Calculated properties

amorphous magnesium silicon tantalum oxynitride (Si/(Mg+Si+Ta) = 0.39, Ta/(Mg+Si+Ta) = 0.22, N/(N+O) = 0.23) / r2SCAN meta-GGA (remark: a learned potential made the glass) / formation energy: -2.466 eV/atom